## CaNaB5O9 (P2_1/c, No. 14)
DFT-r2SCAN results
atomic volume: 10 A^3/atom

## Al2Mg3N4 (C2/c, No. 15)
DFT-r2SCAN results
static dielectric constant: 15

## CdSnP2(101)/Mg3Nb6O11(01-12) heterointerface
r2SCAN+rVV10 with HSE06 band edges results
VBO (CdSnP2 − Mg3Nb6O11): -0.0339 eV
CBO (CdSnP2 − Mg3Nb6O11): -0.0164 eV

## PtIr2Ca2 (Immm, No. 71)
DFT-r2SCAN results
maximum ρλ over the transport axes: 149 ×10⁻¹⁶ Ω m²

## AlGaSrS4 (P4/nbm, No. 125)
DFT-r2SCAN results
atomic volume: 24 A^3/atom

## Ta2Sr3Li6O11 (Pmma, No. 51)
DFT-r2SCAN results
VB1–VB2 splitting: 0.13 eV

## PtYbP (P-6m2, No. 187)
DFT-r2SCAN results
imaginary part of the interband dielectric function at 0.5 eV: 54
imaginary part of the interband dielectric function at 1 eV: 25
imaginary part of the interband dielectric function at 1.25 eV: 13
imaginary part of the interband dielectric function at 1.5 eV: 16
imaginary part of the interband dielectric function at 2 eV: 12

## CeAsTe (I4/mmm, No. 139)
r2SCAN+rVV10 results
E_form: -1.4 eV/atom

## a-C72N16Si12 (density 2.751 g/cm³)
r2SCAN+rVV10 results
remark: a learned potential made the glass
Young's modulus E: 330 GPa
mean number of nearest neighbours: 3.27
average bond length: 1.544 Å
formation energy: 0.249 eV/atom
mean normal stress (positive in compression): 5.5 GPa

## CH4 (C2/c, No. 15), external pressure of 8 GPa
HSE06+D3 results
lattice parameter a: 6.280 Å
b-axis lattice constant: 3.319 Å
cell parameter along the c axis: 6.277 Å
density: 0.948 g/cm³
⟨dNN⟩: 1.080 Å
minimum first-shell distance around H: 1.079 Å

## CrSiTe3 (R-3, No. 148), temperature: 600 K
r2SCAN+rVV10 results
median vg (heat carriers, lowest-κ direction): 1.0 km/s
median relaxation time of heat-carrying phonons along the lowest-κ direction: 30 ps

## Cu2Mg2CaSi2 (R-3m, No. 166)
DFT-r2SCAN results
n(Cu 3d) per atom summed over filled states: 9.8
band center ε_3d − EF of occupied Cu states: -3.59 eV
n(Si 3p) per atom summed over filled states: 4.2
band center ε_3p − EF of occupied Si states: -2.96 eV